First-principles data

SiO₂(amorphous)/HfO₂(largely crystalline) with a layer of 75% Y–25% P mixed oxide by r2SCAN meta-GGA (remark: a learned potential made the glass) → ΔVt -0.339 V, extra thickness 2.918 Å, energy per cation with respect to the bulk crystalline oxide -0.375 eV
orthorhombic C₄H₄Br₂O₂ (Pbca) by r²SCAN+rVV10 → modulus of the bromine nuclear quadrupole coupling e²Qq/h 570 MHz, maximum bromine nuclear quadrupole resonance (NQR) frequency 285 MHz
monoclinic Ba₂GaSnAs (P2₁/m) by r²SCAN + SOC (remark: The undoped crystal's own electrons and holes change the coefficient by 10 μV/K or more up to 10¹⁹ per cm³ at 300 K, up to 10²⁰ at 600 K and up to 10²⁰ at 900 K, and the second set's often at heavier doping and lower temperature too. Those values hang on the gap, and on giving electrons and holes the same relaxation time. r2SCAN usually makes a gap too narrow. HSE06 gives these bands a gap of 0.22 eV) → undoped conductivity-to-relaxation-time ratio in the third most conductive principal direction at 300 K 0.39 ×10¹⁸ per Ω m s, undoped conductivity-to-relaxation-time ratio in the third most conductive principal direction at 600 K 1.3 ×10¹⁸ per Ω m s, undoped conductivity-to-relaxation-time ratio in the third most conductive principal direction at 900 K 2.3 ×10¹⁸ per Ω m s
TcCl3 (C2/m), at 600 K by r²SCAN+rVV10 → κ_ph ∥ a 4.7 W/m·K, κ_ph ∥ b 5.5 W/m·K, lattice thermal conductivity along [001] 1.0 W/m·K
tetragonal BaTiO3 (P4mm), Al on Ti's site, in the growth that favours it most by r²SCAN with HSE06 band edges (remark: By its imaginary polar vibration the perfect crystal would distort at 0 K, and these numbers are for the undistorted form) → E_form at the VBM (q = -1) 2.01 eV
tetragonal Hf₉InSn₂ (P4/mmm) by r2SCAN meta-GGA → electronic DOS at the Fermi energy 0.58 per eV per atom
triclinic Rb₂Pu₃OsO₁₂ (P-1) by r²SCAN+U → ΔE_f -2.44 eV/atom
Sc4InSnC2 (P-6m2) by SevenNet-0 (machine-learned potential) → bulk elastic modulus 90 GPa